Computed values

Th6Mn23-type Y6Fe23 (Fm-3m) was studied in DFT (r2SCAN), where its states at the Fermi level per eV per atom of its element (Y 4d) equals 0.37 and its states at the Fermi level per eV per atom of its element (Fe 3d) equals 0.24.
RbKSb2S4 (C2) was studied in r2SCAN+rVV10, where its formation energy equals -0.86 eV/atom.
NiCO3·5H2O (P-1) was studied in r2SCAN+rVV10, where its largest atomic moment equals 1.69 μB, its magnetisation equals 0.00 T and its lead of parallel spins over the best other order equals -2 meV per magnetic atom.
BiIBr4 (C2/c) was studied in r2SCAN+rVV10, where its mean electron effective mass equals 1.30 m_e.
Within r2SCAN + spin-orbit coupling, mobile electrons in gallium(III) sulfide (Ga2S3) (I41md) is found to have a highest power factor over relaxation time (300 K) of 14 ×10¹⁰ W/(m K² s), a highest power factor over relaxation time (600 K) of 36 ×10¹⁰ W/(m K² s) and a highest power factor over relaxation time (900 K) of 54 ×10¹⁰ W/(m K² s).
ordered Ba0.5Sr0.5Mg0.5Zn0.5Si (Pmm2) (1 + 1 superlattice) was studied in DFT (r2SCAN), where its formation energy equals -0.43 eV/atom.
Ca2Zn2As3 (C2/m) was studied in DFT (r2SCAN), where its elastic constant (C46) equals -5.9 GPa.
SrSnV2O8 (C2/c) was studied in DFT (r2SCAN), where its electron mass (along b) equals 1.6 m_e, its electron mass (at 3° from c) equals 3.6 m_e and its electron mass (at 3° from the normal to the bc plane) equals 21 m_e.
Within DD-r2SCANH with spin-orbit coupling, Sr3Lu4O9 (R32) is found to have an excess of the least direct gap over the band gap by DD-r2SCANH of 0.00 eV.
orthorhombic ruthenium diboride was studied in DFT (r2SCAN), where its rms displacement along one axis at 0 K (Ru) equals 0.029 Å and its rms displacement along one axis at 0 K (B) equals 0.053 Å.
Ta2Mo2C3 (R-3m) was studied in DFT (r2SCAN), where its bulk modulus equals 298 GPa.
SrYF5 (P4/mmm) was studied in r2SCAN shifted to the HSE06 gap, where its refractive index at 589 nm (across c) equals 1.55 and its refractive index at 589 nm (along c) equals 1.54.
LuRuGe (Pnma) was studied in DFT (r2SCAN) (remark: metallic, and in good metals electrons carry most of the heat), where its bulk over shear modulus equals 2.75, its longitudinal sound speed equals 4.42 km/s, its transverse sound speed equals 2.19 km/s, its mean sound speed equals 2.46 km/s, its Debye temperature equals 280 K and its minimum lattice thermal conductivity equals 0.72 W/(m K).
a-S0.78Ge0.22 was studied in r2SCAN+rVV10 (remark: a learned potential made the glass), where its density equals 2.39 g/cm³.
C16H13Br2ClN2O3 (P21) was studied in r2SCAN+rVV10, where its electrons per atom (filled shells, C 2p) equals 2.7, its band centre from the valence band top (filled shells, C 2p) equals -4.95 eV, its electrons per atom (filled shells, H 1s) equals 0.7, its band centre from the valence band top (filled shells, H 1s) equals -5.55 eV, its electrons per atom (filled shells, O 2p) equals 4.5 and its band centre from the valence band top (filled shells, O 2p) equals -3.49 eV.
Within hybrid DFT (HSE06), NaLi2Rh3O6 (C2/m) is found to have a computed band gap of 3.21 eV.
Y3Al5O12 (110) (Ia-3d) deposited on LuNiSb (110) (F-43m) was studied in r2SCAN+rVV10, where its work of separation equals 2.00 J/m², its shortest distance across equals 2.04 Å and its interface dipole equals -0.265 eV.
Within r2SCAN+U shifted to the HSE06 gap, Ra2FePuO6 (Fm-3m) is found to have an onset of direct absorption at 10 per μm of 3.89 eV, a direct absorption at 589 nm of 0.00 per μm and an efficiency of an ideal solar cell 0.5 μm thick by direct absorption of 3.5 %.
C8H16CdCl4N6 (P-1) was studied in r2SCAN+rVV10, where its energy above hull equals 243 meV/atom, its cohesive energy equals 4.10 eV/atom and its density equals 2.13 g/cm³.
Within r2SCAN+SOC, the (110) facet of BaScAuTe3 (P21/m) (11.5 Å film) (remark: doubtful: it includes the strain energy of another functional's geometry) is found to have a surface energy of 0.37 J/m2.
Co0.81Zr0.19 metallic glass was studied in DFT (r2SCAN) (remark: a learned potential made the glass), where its density equals 8.324 g/cm³, its mean coordination equals 12.415, its mean bond length equals 2.638 Å and its formation energy equals -0.019 eV/atom.
La3Ni2Ge4 (C2/m) was studied in DFT (r2SCAN), where its elastic constant (C46) equals 4.1 GPa.
Within PET-MAD-S 1.6 (machine-learned potential), ordered In0.8Al0.2As0.8Sb0.2 (R3m) is found to have a lowest optical phonon at the zone centre (negative if imaginary) of 30.27 cm⁻¹, a mean lattice thermal conductivity at 300 K of 11.16 W/(m K), a lattice thermal conductivity across the c axis at 300 K of 12.52 W/(m K), a lattice thermal conductivity along the c axis at 300 K of 8.446 W/(m K) and a mean lattice thermal conductivity at 300 K with a single isotope of each element of 11.19 W/(m K).
NiPdIn2 (Fm-3m) was studied in DFT (r2SCAN), where its plasma frequency equals 7.33 eV, its rms Fermi velocity equals 9.53 ×10⁵ m/s and its resistivity times mean free path equals 8.76 ×10⁻¹⁶ Ω m².
SbAsSe3 (P21/c) was studied in derived from diffusion Monte Carlo on cohesion (with LDA's fixed nodes) and from the RPA on formation and cohesion (on r2SCAN's orbitals), where its shortfall of the RPA's cohesive energy equals 0.14 eV per atom.
Within hybrid DFT (HSE06), barium manganese arsenide (BaMn2As2) (I4/mmm) is found to have a computed least direct gap of 1.33 eV.
SnZn4Te5 (Imm2) was studied in DD-RSH-CAM+SOC, where its computed band gap equals 1.38 eV.
Gd replacing Mg (GdMg) in MgSiAsP (Cc) was studied in hybrid DFT (HSE06) (remark: 4f levels left out), where its transition level above valence band (+1/0) equals 1.82 eV and its transition level below conduction band (+1/0) equals 0.04 eV.
Within DFT (PBEsol), alpha-AgGaO2 (R-3m) is found to have a formation energy of -1.33 eV/atom.
Within r2SCAN+rVV10, NdPt2 (110) (Fd-3m) deposited on SrSnO3 (001) (Pnma), coincidence cell 2 (remark: this method failed a lab check: work of separation) is found to have a work of separation of 2.45 J/m².
Within DFT (r2SCAN), Ni2AlSi (P63/mmc) is found to have an elastic constant (C11) of 349 GPa, an elastic constant (C12) of 127 GPa, an elastic constant (C13) of 107 GPa, an elastic constant (C33) of 274 GPa and an elastic constant (C44) of 84.1 GPa.
Within DFT (r2SCAN), ScMoO4Cl (P4/nmm) is found to have an electron density of states mass of 1.6 m_e, an effective density of conduction states at 300 K of 5.2e+19 per cm³, a distance to the next conduction band of 0.76 eV, a hole mass of 2.7 m_e, a hole density of states mass of 5.7 m_e and an effective density of valence states at 300 K of 3.4e+20 per cm³.